| crystal | space group | theory | narrowing of HSE06's band gap by spin-orbit coupling [eV] |
|---|---|---|---|
| La2PdPtBi2 | P-4m2 | HSE06 with spin-orbit coupling | 0.27 |